According to PET-MAD-S 1.6 (machine-learned potential), TlInSeCl₆ (space group I4̄, No. 82) has a unit cell volume of 486.6 Å³ and a number of atoms in the cell of 18.

According to rev-vdW-DF2, Nb4SeS11 (space group Pm) has a volume of the conventional unit cell of 300.9 Å³, a number of formula units Z of 1 and a volume per atom of 18.81 Å³.

At the PBEsol level, In₃GaNSb₃ (space group R3m, No. 160) shows a unit-cell volume (hexagonal axes) of 669.5 Å³, a number of atoms in the cell of 24 and a volume per atom of 27.90 Å³.

At the r²SCAN+rVV10 level, TlSc₂F₇ (space group C2/m, No. 12) shows a unit cell volume of 652.4 Å³ and a number of atoms in the cell of 40.

According to PET-OMat-S (machine-learned potential), Ti₂Ru₃Al (space group P4/mmm, No. 123) has a unit cell volume of 85.61 Å³ and a number of atoms in the cell of 6.

At the r²SCAN+rVV10 level, GeSbBr8 (space group C2) shows a unit cell volume of 1347 Å³ and a number of atoms in the cell of 40.

At the PBE level, Sr2RhO2S2 (space group Imm2) shows a unit-cell volume (Z = 2) of 261.8 Å³.

At the PBE+U level, Ni₃AgO₄ (space group Fm3̄m, No. 225) shows a volume of the unit cell of 823.0 Å³ and a number of atoms in the cell of 64.